First-principles data

Task: estimate the r2SCAN result for Ba2B3C15 [P63/mmc].
Answer: unit cell volume (Z = 2) 530.0 Å³

Task: estimate the revPBE+D3 result for CaCl2-type calcium bromide [No. 58].
Answer: unit cell volume (Z = 2) 190.7 Å³ and volume per atom 31.79 Å³

Q: What does PBEsol give for Ni3Ag [Pm-3m]?
A: The unit cell volume (4 atoms) is 47.67 Å³ and the volume per atom is 11.92 Å³.

Q: What does r2SCAN give for Ni3Pt2 [No. 166]?
A: The unit cell volume (hexagonal axes, Z = 3) is 193.4 Å³ and the volume per atom is 12.89 Å³.